Within MACE-MPA-0 (machine-learned potential), TiZr2V (F-43m) is found to have a unit cell volume of 305.9 Å³ and a number of atoms in the cell of 16.

Within hybrid DFT (HSE06), CuAsN2 (I-42d) is found to have a unit cell volume (Z = 4) of 178.2 Å³ and a volume per atom of 11.14 Å³.

Within DFT (r2SCAN), NdPdTl (P-62m) is found to have a unit cell volume (Z = 3) of 211.9 Å³.

Within r²SCAN+rVV10, Li5PS (P4/mmm) is found to have a unit cell volume (Z = 1) of 98.14 Å³.